Simulation summary

Calculations on hcp Al in P63/mmc with EAM (force field) yield a cell volume V (2 atoms) of 33.97 Å³ and a volume per atom of 16.98 Å³.
With r2SCAN, we obtain for CaCu5-type LaCu5 in P6/mmm a volume of the unit cell (6 atoms) of 93.44 Å³ and a volume per atom of 15.57 Å³.
With PBE, we obtain for Na3CuO2 in R-3c a unit cell volume (hexagonal axes) of 548.2 Å³ and a number of formula units Z of 6.
Calculations on Li5In4 in P-3m1 with PBEsol yield a volume of the unit cell of 168.7 Å³ and a number of formula units Z of 1.
Calculations on CaMn2O4 marokite with r2SCAN yield a unit cell volume of 303.8 Å³ and a number of formula units Z of 4.
Calculations on In2Ga3P5 in I-4m2 with r2SCAN yield a cell volume of 447.1 Å³ and a number of formula units Z of 2.
Calculations on W3S5Te in Cm with rev-vdW-DF2 yield a unit cell volume (18 atoms) of 350.4 Å³.
With r2SCAN, we obtain for MgAgAl4 in C2/m a unit cell volume (12 atoms) of 205.1 Å³.
Calculations on Ti4SnSe10 in P-3m1 with r2SCAN+D3(BJ) yield a unit-cell volume (Z = 1) of 342.3 Å³ and a volume per atom of 22.82 Å³.
Calculations on CoNi2 in P-3m1 with r2SCAN yield a unit cell volume (Z = 3) of 95.31 Å³.
With r2SCAN+rVV10, we obtain for PrSF in P4/nmm a unit cell volume of 109.6 Å³ and a number of atoms in the cell of 6.
Calculations on AgCu2AlIn3 in Amm2 with PET-OMat-S (machine-learned potential) yield a unit cell volume (Z = 4) of 539.3 Å³.
With LDA, we obtain for ordered TiGa0.5Al1.5 in Cmmm a volume of the conventional unit cell (12 atoms) of 180.4 Å³.
Calculations on Ag2AlF5 in Immm with r2SCAN+rVV10 yield a volume of the conventional unit cell (16 atoms) of 202.4 Å³.
With r2SCAN+D3(BJ), we obtain for VSnSSe3 in Pm a conventional cell volume (Z = 1) of 137.3 Å³.
Calculations on BaLaAuZnSi2 in P3m1 with r2SCAN yield a conventional cell volume (6 atoms) of 150.2 Å³ and a volume per atom of 25.04 Å³.
Calculations on CaMgN in R3m with r2SCAN yield a volume of the conventional unit cell (hexagonal axes) of 173.6 Å³ and a number of formula units Z of 3.
Calculations on PtCoO2 delafossite with PBE yield a cell volume (hexagonal axes, 12 atoms) of 126.2 Å³ and a volume per atom of 10.52 Å³.
Calculations on ZrAgGe2 in P4/nmm with PET-MAD-S 1.6 (machine-learned potential) yield a unit cell volume of 144.7 Å³, a number of atoms in the cell of 8 and a volume per atom of 18.09 Å³.
Calculations on Sr2Pd4P3 in I-4m2 with r2SCAN+rVV10 yield a conventional cell volume (18 atoms) of 338.5 Å³.
Calculations on Ag3Zn3Sn2 in Pmm2 with PET-OMat-S (machine-learned potential) yield a unit-cell volume of 156.4 Å³ and a number of atoms in the cell of 8.
With r2SCAN+rVV10, we obtain for VNi2Ga in P4/mmm a unit cell volume (4 atoms) of 46.71 Å³.
With PET-OMat-S (machine-learned potential), we obtain for V3Mo5 in P4/mmm a cell volume (8 atoms) of 118.6 Å³.
Calculations on SnWS2Se2 in P3m1 with PBE+D3(BJ) yield a cell volume V of 248.4 Å³ and a number of atoms in the cell of 12.
With r2SCAN+rVV10, we obtain for Ba2BiF4 in R3m a conventional cell volume (hexagonal axes) of 956.3 Å³ and a number of formula units Z of 6.
Calculations on ZrMoN in P4/nmm with r2SCAN+rVV10 yield a unit cell volume (Z = 2) of 80.22 Å³ and a volume per atom of 13.37 Å³.
With CHGNet 0.3.0 (machine-learned potential), we obtain for WCrO6 in Fm-3m a unit cell volume (Z = 4) of 421.6 Å³.
Calculations on Li5GeN3 in Imm2 with r2SCAN+rVV10 yield a volume of the unit cell (Z = 2) of 160.6 Å³ and a volume per atom of 8.920 Å³.
Calculations on Ti3C in R-3c with mBEEF yield a unit-cell volume (hexagonal axes) of 340.3 Å³ and a number of formula units Z of 6.
Calculations on cupric oxide in P42/mmc with PBE yield a conventional cell volume of 45.32 Å³ and a number of atoms in the cell of 4.
Calculations on ordered Mg0.5Hg0.5Se in I-42d with HSE06 yield a unit cell volume (16 atoms) of 445.4 Å³ and a volume per atom of 27.84 Å³.
Calculations on germanium in R-3m with r2SCAN yield a volume of the unit cell (hexagonal axes) of 57.75 Å³ and a number of atoms in the cell of 3.